We ran r²SCAN on CoNi2 (P21/m, monoclinic) and found that its 3d-projected local density of states at the Fermi level per eV per cobalt atom is 1.10 and its 3d-projected local density of states at the Fermi level per eV per nickel atom is 0.91.
We ran r²SCAN on BaAg2VSeS3 (P1, triclinic) and found that its 4d-projected local density of states at the Fermi level per eV per silver atom is 0.026, its 5d-projected local density of states at the Fermi level per eV per barium atom is 0.021, its 3d-projected local density of states at the Fermi level per eV per vanadium atom is 0.39, its 4p-projected local density of states at the Fermi level per eV per selenium atom is 0.066 and its 3p-projected local density of states at the Fermi level per eV per sulfur atom is 0.061.
When D024 TiPd3 is calculated with r²SCAN, the 3d-projected local density of states at the Fermi level per eV per titanium atom is 0.56 and the 4d-projected local density of states at the Fermi level per eV per palladium atom is 0.12.
When NbRh2 (Cmmm, orthorhombic) is calculated with r²SCAN, the 4d-projected local density of states at the Fermi level per eV per niobium atom is 0.74 and the 4d-projected local density of states at the Fermi level per eV per rhodium atom is 0.42.
When ErRu2Si2 (I4/mmm, tetragonal) is calculated with r²SCAN, the 5d-projected local density of states at the Fermi level per eV per erbium atom is 0.53, the 4d-projected local density of states at the Fermi level per eV per ruthenium atom is 0.49 and the 3p-projected local density of states at the Fermi level per eV per silicon atom is 0.17.
We ran r²SCAN on Sr2Pd3ZnGe4 (P-4m2, tetragonal) and found that its 4d-projected local density of states at the Fermi level per eV per strontium atom is 0.40, its 4d-projected local density of states at the Fermi level per eV per palladium atom is 0.29, its 3d-projected local density of states at the Fermi level per eV per zinc atom is 0.017, its 4s-projected local density of states at the Fermi level per eV per germanium atom is 0.061 and its 4p-projected local density of states at the Fermi level per eV per germanium atom is 0.54.
When UNI (P4/nmm, tetragonal) is calculated with r2SCAN+rVV10, the 6d-projected local density of states at the Fermi level per eV per uranium atom is 0.076, the 5f-projected local density of states at the Fermi level per eV per uranium atom is 1.33, the 2p-projected local density of states at the Fermi level per eV per nitrogen atom is 0.007 and the 5p-projected local density of states at the Fermi level per eV per iodine atom is 0.027.
We ran r²SCAN on Nb6VAl (Cmmm, orthorhombic) and found that its 4d-projected local density of states at the Fermi level per eV per niobium atom is 0.83, its 3d-projected local density of states at the Fermi level per eV per vanadium atom is 1.17 and its 3p-projected local density of states at the Fermi level per eV per aluminum atom is 0.32.
We ran r²SCAN on Sc2InAl2 (P4/mbm, tetragonal) and found that its 3d-projected local density of states at the Fermi level per eV per scandium atom is 0.47, its 5s-projected local density of states at the Fermi level per eV per indium atom is 0.018, its 5p-projected local density of states at the Fermi level per eV per indium atom is 0.11 and its 3p-projected local density of states at the Fermi level per eV per aluminum atom is 0.20.
We ran r²SCAN on LaSc3Pt2 (Pmc21, orthorhombic) and found that its 5d-projected local density of states at the Fermi level per eV per lanthanum atom is 0.76, its 4f-projected local density of states at the Fermi level per eV per lanthanum atom is 0.069, its 3d-projected local density of states at the Fermi level per eV per scandium atom is 0.57 and its 5d-projected local density of states at the Fermi level per eV per platinum atom is 0.077.
We ran r²SCAN on Ba3Ga8Sn3 (C2/m) and found that its 5d-projected local density of states at the Fermi level per eV per barium atom is 0.32, its 4s-projected local density of states at the Fermi level per eV per gallium atom is 0.073, its 4p-projected local density of states at the Fermi level per eV per gallium atom is 0.27, its 5s-projected local density of states at the Fermi level per eV per tin atom is 0.058 and its 5p-projected local density of states at the Fermi level per eV per tin atom is 0.21.
We ran r²SCAN on Sr3Zn3Ge2 (Cmcm, orthorhombic) and found that its 4d-projected local density of states at the Fermi level per eV per strontium atom is 0.49, its 3d-projected local density of states at the Fermi level per eV per zinc atom is 0.006, its 4s-projected local density of states at the Fermi level per eV per germanium atom is 0.009 and its 4p-projected local density of states at the Fermi level per eV per germanium atom is 0.29.
When LaNi2Al (P63/mmc) is calculated with r²SCAN, the 5d-projected local density of states at the Fermi level per eV per lanthanum atom is 0.74, the 4f-projected local density of states at the Fermi level per eV per lanthanum atom is 0.094, the 3d-projected local density of states at the Fermi level per eV per nickel atom is 0.47 and the 3p-projected local density of states at the Fermi level per eV per aluminum atom is 0.59.
When Ti8Sn2Sb (C2/m, monoclinic) is calculated with r²SCAN, the 3d-projected local density of states at the Fermi level per eV per titanium atom is 0.67, the 5s-projected local density of states at the Fermi level per eV per tin atom is 0.013, the 5p-projected local density of states at the Fermi level per eV per tin atom is 0.086, the 5s-projected local density of states at the Fermi level per eV per antimony atom is 0.009 and the 5p-projected local density of states at the Fermi level per eV per antimony atom is 0.064.
When L12 HfRh3 is calculated with r²SCAN, the 5d-projected local density of states at the Fermi level per eV per hafnium atom is 0.60 and the 4d-projected local density of states at the Fermi level per eV per rhodium atom is 0.68.
We ran r²SCAN on Zr5Zn4In (P4/mmm) and found that its 4d-projected local density of states at the Fermi level per eV per zirconium atom is 0.67, its 3d-projected local density of states at the Fermi level per eV per zinc atom is 0.008, its 5s-projected local density of states at the Fermi level per eV per indium atom is 0.032 and its 5p-projected local density of states at the Fermi level per eV per indium atom is 0.087.
We ran r²SCAN on Ba2Au3Al (Pmm2, orthorhombic) and found that its 5d-projected local density of states at the Fermi level per eV per barium atom is 0.62, its 5d-projected local density of states at the Fermi level per eV per gold atom is 0.065 and its 3p-projected local density of states at the Fermi level per eV per aluminum atom is 1.09.
When Y3MgRu (Fmmm, orthorhombic) is calculated with r²SCAN, the 4d-projected local density of states at the Fermi level per eV per yttrium atom is 1.11 and the 4d-projected local density of states at the Fermi level per eV per ruthenium atom is 0.44.
We ran r²SCAN on Zr5Rh4Zn (P4/mmm, tetragonal) and found that its 4d-projected local density of states at the Fermi level per eV per zirconium atom is 0.86, its 4d-projected local density of states at the Fermi level per eV per rhodium atom is 0.59 and its 3d-projected local density of states at the Fermi level per eV per zinc atom is 0.012.
We ran r²SCAN on Zr2Mo3Co (P63/mmc) and found that its 4d-projected local density of states at the Fermi level per eV per zirconium atom is 0.75, its 4d-projected local density of states at the Fermi level per eV per molybdenum atom is 0.67 and its 3d-projected local density of states at the Fermi level per eV per cobalt atom is 0.88.
We ran r²SCAN on SrPd6Sn4 (P-6m2, hexagonal) and found that its 4d-projected local density of states at the Fermi level per eV per strontium atom is 0.44, its 4d-projected local density of states at the Fermi level per eV per palladium atom is 0.22, its 5s-projected local density of states at the Fermi level per eV per tin atom is 0.047 and its 5p-projected local density of states at the Fermi level per eV per tin atom is 0.39.
We ran r²SCAN on Hf4InAlC2 (P-3m1, trigonal) and found that its 5d-projected local density of states at the Fermi level per eV per hafnium atom is 0.41, its 5s-projected local density of states at the Fermi level per eV per indium atom is 0.028, its 5p-projected local density of states at the Fermi level per eV per indium atom is 0.11, its 3p-projected local density of states at the Fermi level per eV per aluminum atom is 0.13 and its 2p-projected local density of states at the Fermi level per eV per carbon atom is 0.031.
We ran r²SCAN on Ta3Mo2B6 (Cmmm, orthorhombic) and found that its 5d-projected local density of states at the Fermi level per eV per tantalum atom is 0.61, its 4d-projected local density of states at the Fermi level per eV per molybdenum atom is 0.78 and its 2p-projected local density of states at the Fermi level per eV per boron atom is 0.092.
When LaHfCuAs3 (P21/m, monoclinic) is calculated with r²SCAN, the 5d-projected local density of states at the Fermi level per eV per lanthanum atom is 0.22, the 4f-projected local density of states at the Fermi level per eV per lanthanum atom is 0.079, the 5d-projected local density of states at the Fermi level per eV per hafnium atom is 0.24, the 3d-projected local density of states at the Fermi level per eV per copper atom is 0.27, the 4s-projected local density of states at the Fermi level per eV per arsenic atom is 0.007 and the 4p-projected local density of states at the Fermi level per eV per arsenic atom is 0.45.
When Ni4ZnGa3 (P4/mmm) is calculated with r²SCAN, the 3d-projected local density of states at the Fermi level per eV per nickel atom is 0.59, the 3d-projected local density of states at the Fermi level per eV per zinc atom is 0.013, the 4s-projected local density of states at the Fermi level per eV per gallium atom is 0.052 and the 4p-projected local density of states at the Fermi level per eV per gallium atom is 0.29.
We ran r²SCAN on Ba2Pt6SiP (R-3m, rhombohedral) and found that its 5d-projected local density of states at the Fermi level per eV per barium atom is 0.29, its 5d-projected local density of states at the Fermi level per eV per platinum atom is 0.26, its 3p-projected local density of states at the Fermi level per eV per silicon atom is 0.40 and its 3p-projected local density of states at the Fermi level per eV per phosphorus atom is 0.14.
We ran r²SCAN on La3AgAl (C2/m, monoclinic) and found that its 5d-projected local density of states at the Fermi level per eV per lanthanum atom is 1.04, its 4f-projected local density of states at the Fermi level per eV per lanthanum atom is 0.11, its 4d-projected local density of states at the Fermi level per eV per silver atom is 0.076 and its 3p-projected local density of states at the Fermi level per eV per aluminum atom is 0.32.
When Ba2Pt2In3 (C2/m, monoclinic) is calculated with r²SCAN, the 5d-projected local density of states at the Fermi level per eV per barium atom is 0.53, the 5d-projected local density of states at the Fermi level per eV per platinum atom is 0.26, the 5s-projected local density of states at the Fermi level per eV per indium atom is 0.051 and the 5p-projected local density of states at the Fermi level per eV per indium atom is 0.56.
We ran r²SCAN on MnRhIrPt (Pmmm) and found that its 3d-projected local density of states at the Fermi level per eV per manganese atom is 0.32, its 4d-projected local density of states at the Fermi level per eV per rhodium atom is 0.73, its 5d-projected local density of states at the Fermi level per eV per iridium atom is 0.85 and its 5d-projected local density of states at the Fermi level per eV per platinum atom is 0.40.
When LaPdGa6 (P4/mmm, tetragonal) is calculated with r²SCAN, the 5d-projected local density of states at the Fermi level per eV per lanthanum atom is 0.40, the 4f-projected local density of states at the Fermi level per eV per lanthanum atom is 0.14, the 4d-projected local density of states at the Fermi level per eV per palladium atom is 0.11, the 4s-projected local density of states at the Fermi level per eV per gallium atom is 0.063 and the 4p-projected local density of states at the Fermi level per eV per gallium atom is 0.21.
We ran r²SCAN on TiPd2Zn (I4/mmm, tetragonal) and found that its 3d-projected local density of states at the Fermi level per eV per titanium atom is 0.84, its 4d-projected local density of states at the Fermi level per eV per palladium atom is 0.11 and its 3d-projected local density of states at the Fermi level per eV per zinc atom is 0.004.
We ran r²SCAN on CaLaRh2In4 (Amm2) and found that its 3d-projected local density of states at the Fermi level per eV per calcium atom is 0.23, its 5d-projected local density of states at the Fermi level per eV per lanthanum atom is 0.47, its 4f-projected local density of states at the Fermi level per eV per lanthanum atom is 0.060, its 4d-projected local density of states at the Fermi level per eV per rhodium atom is 0.36, its 5s-projected local density of states at the Fermi level per eV per indium atom is 0.056 and its 5p-projected local density of states at the Fermi level per eV per indium atom is 0.31.